TaMo3S8 in Imm2 was studied in PET-MAD-S 1.6 (machine-learned potential) (remark: doubtful: it includes the strain energy of another functional's geometry), where its heat of formation equals -1.06 eV per atom.
YFe2OsB2 in P6422 was studied in r2SCAN, where its heat of formation equals -0.34 eV per atom.
Within HSE06, corrected for spin-orbit coupling, monoclinic AsK₃S₁₁Ta₂ in Cc is found to have a heat of formation of -0.93 eV per atom.
Within PBEsol, BaSi4O9 in P-6c2 is found to have a heat of formation of -2.94 eV per atom.
Within r2SCAN, trigonal Cr₂H₁₂Ra₃ in P3̄m1 is found to have a heat of formation of -0.39 eV per atom.
Within r²SCAN+rVV10, orthorhombic Ag₃F₈Nb in C222 is found to have a heat of formation of -2.16 eV per atom.
Experimentally, B2H4O4 (phase not stated) has a formation enthalpy of -335.6 kcal/mol, or -1.455 eV/atom (single crystal, 298 K, reaction calorimetry). monoclinic B₂H₄O₄ in P2₁/c was studied in vdW-DF2, where its heat of formation equals -1.44 eV per atom.
monoclinic O₈Sn₅ in P2₁/c was studied in r²SCAN+rVV10, where its heat of formation equals -1.79 eV per atom.
Within r²SCAN+rVV10, monoclinic Cs₂SnTe₆Zn₃ in C2/c is found to have a heat of formation of -0.72 eV per atom.
Experiment gives I4Te (phase not stated) a formation enthalpy of -41.1 kJ/mol (average from literature data). Within r²SCAN+rVV10, triclinic I₄Te in P1̄ is found to have a heat of formation of -0.13 eV per atom.
Within PET-MAD-S 1.6 (machine-learned potential), rhombohedral Se₃Sn₂ in R3̄ is found to have a heat of formation of -0.34 eV per atom.
Within HSE06, tetragonal Ge₂Hf in I4/mmm (remark: doubtful: it includes the strain energy of another functional's geometry) is found to have a heat of formation of -0.25 eV per atom.
Within r2SCAN, tetragonal AgAu₂Mn in I4̄m2 is found to have a heat of formation of -0.18 eV per atom.
In the lab, VS (phase not stated) shows a formation enthalpy of -188 kJ/mol (298 K). VS in Pnma was studied in SevenNet-0 (machine-learned potential), where its heat of formation equals -0.92 eV per atom.
Within r2SCAN, Rb3InI4 in Cmmm is found to have a heat of formation of -1.54 eV per atom.
Within rev-vdW-DF2, orthorhombic Ge₂LaPd in Cmcm (remark: doubtful: it includes the strain energy of another functional's geometry) is found to have a heat of formation of -0.80 eV per atom.
Within r2SCAN, tetragonal AcGdO₈V₂ in I4̄m2 is found to have a heat of formation of -3.24 eV per atom.
triclinic Cs₃NiO₄ in P1̄ was studied in r²SCAN+U, where its heat of formation equals -1.21 eV per atom.
hexagonal InIrSm in P6̄2m was studied in r2SCAN, where its heat of formation equals -0.79 eV per atom.
orthorhombic BiCrO₄ in Cmmm was studied in r²SCAN+U, where its heat of formation equals -1.55 eV per atom.
monoclinic Co₃Se₂Te₂ in C2/m was studied in r2SCAN, where its heat of formation equals -0.18 eV per atom.
Sr15CdIn16O40 in P1 was studied in r²SCANh, where its heat of formation equals -2.30 eV per atom.
Within r²SCAN+U+rVV10, K2NaMnBr5 in Cmc21 is found to have a heat of formation of -1.69 eV per atom.
Sr2PdSn6 in P-3m1 was studied in r2SCAN, where its heat of formation equals -0.48 eV per atom.
C15 Cr₂Zr in Fd3̄m was studied in rVV10, where its heat of formation equals -0.04 eV per atom.
Within r²SCAN+U, trigonal Cl₆InNpSn in P3̄1c is found to have a heat of formation of -1.62 eV per atom.
hexagonal GdGeZn in P6₃/mmc was studied in r2SCAN, where its heat of formation equals -0.74 eV per atom.
Fe2Pd4Pt in Immm was studied in r2SCAN, where its heat of formation equals -0.10 eV per atom.
Within r²SCAN+U, Cs3MnF7 in P4/mbm is found to have a heat of formation of -2.94 eV per atom.
orthorhombic BaPd₂Zn₅ in Immm was studied in PET-OMat-S (machine-learned potential), where its heat of formation equals -0.37 eV per atom.
Mg5STe4 in R3m was studied in PET-MAD-S 1.6 (machine-learned potential), where its heat of formation equals -1.16 eV per atom.
tetragonal Ca₂GaSr in P4mm was studied in optPBE-vdW, where its heat of formation equals -0.24 eV per atom.